formula & space group & case & functional & average volume per atom [Å^3/atom] \\
\hline
Ca3SeC3 & P-6m2 & - & revTPSS & 19.1 \\
InSr3O & Pm-3m & - & DFT-HSE06 & 28.3 \\
HfSe2 & R-3m & - & r2SCAN+rVV10 & 25.9 \\
Zr2OsSi2 & P4/mbm & - & DFT-r2SCAN & 16.7 \\
Cu8Ga & I4/mmm & - & DFT-r2SCAN & 11.8 \\
CuSrGe3 & I4mm & - & DFT-HSE06 & 20.2 \\
Bi2Ga3CuSe2 & P-4m2 & - & DFT-PBEsol & 26.4 \\
Tl2TeOF4 & Cmcm & - & r2SCAN+rVV10 & 18.2 \\
Sb4AlP4As & I-4m2 & - & DFT-HSE06 & 26.5 \\
Cu3KO4 & Pm-3n & - & r2SCAN+U+rVV10 & 10.9 \\
Ga4CdP4Te & R3m & - & SOGGA & 22.1 \\
Cr0.367Zn0.633Te & F-43m & statistically disordered mixed crystal & r2SCAN+rVV10 & 28.7 \\
TlBiSe2 (thallium bismuth diselenide) & R-3m & - & r2SCAN+rVV10 & 29.5 \\
Au6Ti & R-3 & - & DFT-r2SCAN & 17.1 \\
chalcopyrite cadmium silicon diarsenide & - & +1% (100) biaxial strain & PET-MAD-S 1.6 (machine-learned potential) & 24.2 \\
Si4CSn3 & R3m & - & SevenNet-0 (machine-learned potential) & 23.0 \\